formula; space group; theory; result
Ge; -; MACE-MPA-0 (machine-learned potential); "unit cell volume (8 atoms) 187.1 Å³; volume per atom 23.38 Å³"
hcp Re; P63/mmc; PBE; "cell volume (2 atoms) 29.82 Å³; volume per atom 14.91 Å³"
SnCdO₂; P4mm, no. 99; optB88-vdW; "unit-cell volume (4 atoms) 72.83 Å³; volume per atom 18.21 Å³"
In6P3As2Sb; P-4m2; r²SCAN; "conventional cell volume 337.1 Å³; number of formula units Z 1"
CuFeTaO₄F₂; Pna2₁, no. 33; r2SCAN+U; unit cell volume (Z = 4) 404.3 Å³
FeCo₂InN; P4/mmm, no. 123; PET-OMat-S (machine-learned potential); "unit cell volume (Z = 1) 57.19 Å³; volume per atom 11.44 Å³"
PdIrNi₂Ge₂; P6̄m2, no. 187; HSE06; "cell volume V (Z = 1) 79.63 Å³; volume per atom 13.27 Å³"
ScAsS; Pnma; r²SCAN; unit cell volume (12 atoms) 237.0 Å³